DFT results

| Formula | Space group | Functional | Remark | Result | measured |
|---|---|---|---|---|---|
| SrF2 | P63/mmc | HSE06+D3 | - | calculated smallest direct gap 6.87 eV; density 4.34 g/cc; decomposition energy ΔE<sub>d</sub> (compound minus competing phases) 316 meV atom⁻¹ | SrF2 (Fm-3m): density 4.24 g/cm³ (293 K) |
| TaRe3S5Te3 | Pm | MACE-MPA-0 (machine-learned potential) | doubtful: it includes the strain energy of another functional's geometry | ΔE<sub>f</sub> -0.37 eV atom⁻¹ | - |
| SrAg3Sn | Cm | r²SCAN | - | real part of the relative permittivity at 633 nm -4.3; imaginary relative permittivity (2nk) at 633 nm 26 | - |
| MgCd3Se3Te | P3m1 | HSE06 | - | ΔE<sub>f</sub> -0.87 eV atom⁻¹ | - |